First-principles data

Task: estimate the r2SCAN meta-GGA result for Ge1 Li1 Rh2 (Fm$\bar{3}$m).
Answer: density ρ 9.42 g/cm^3, energy relative to the most stable decomposition products -209 meV/atom, cohesive energy (E$_{coh}$) 4.76 eV/atom and electronic density of states at the Fermi level N(E$_F$) 0.25 per eV per atom

Task: estimate the r2SCAN+rVV10 result for Sr2Sb2O2S3 (C2/m).
Answer: calculated Kane energy parameter of the lowest vertical band-to-band transition 1.30 eV